DFT results

We ran r2SCAN on tetragonal yttrium pyrogermanate and found that its misfit strain for the best symmetry-preserving match to Si(001) is 13.0 %, its area of the smallest cell lattice-matched to silicon (001) to within 2% is 193 Å², its lattice mismatch strain with Si(001) for the best simple match that retains symmetry is 13.0 % and its epitaxial strain on Si(001) (best simple match) is 13.0 %.